DFT results

Formula  Space group  Functional  Result
Sc₃Au₂Al₃  P-62m  DFT-r2SCAN  interband ε_2 at 3 eV 10; interband ε_2 at 5 eV 8.1
Rh₂AuSn₂  P4/mbm  DFT-r2SCAN  interband ε_2 at 3 eV 13; interband ε_2 at 5 eV 11
CaPt₂Ge₂  P4/nmm  DFT-r2SCAN  interband ε_2 at 0.5 eV 49; interband ε_2 at 0.75 eV 57; interband ε_2 at 1 eV 41; interband ε_2 at 1.25 eV 28; interband ε_2 at 1.5 eV 26; interband ε_2 at 2 eV 12
Mg₂Co₃Zn  R-3m  DFT-r2SCAN  interband ε_2 at 0.5 eV 54; interband ε_2 at 0.75 eV 57; interband ε_2 at 1 eV 42; interband ε_2 at 1.25 eV 24; interband ε_2 at 1.5 eV 18; interband ε_2 at 2 eV 17
ZrCuZn  P63/mmc  DFT-r2SCAN  interband ε_2 at 0.5 eV 43; interband ε_2 at 0.75 eV 35; interband ε_2 at 1 eV 34; interband ε_2 at 1.25 eV 35; interband ε_2 at 1.5 eV 35; interband ε_2 at 2 eV 34
ordered BaGa₃.₅Al₀.₅  P-4m2  DFT-r2SCAN  interband ε_2 at 3 eV 18; interband ε_2 at 5 eV 5.7
Mg₂Pd₄Au₃  C2/m  DFT-r2SCAN  interband ε_2 at 3 eV 9.8; interband ε_2 at 5 eV 4.9
Pd₄SbTe  Cmc2₁  DFT-r2SCAN  interband ε_2 at 0.5 eV 75; interband ε_2 at 0.75 eV 58; interband ε_2 at 1 eV 45; interband ε_2 at 1.25 eV 32; interband ε_2 at 1.5 eV 25; interband ε_2 at 2 eV 17